I4/mcm BaTe2(101) on I-4 ZnGa2Se4(100) | r2SCAN+rVV10 with HSE06 band edges | valence offset (film less substrate) 1.07 eV | conduction offset (film less substrate) -0.279 eV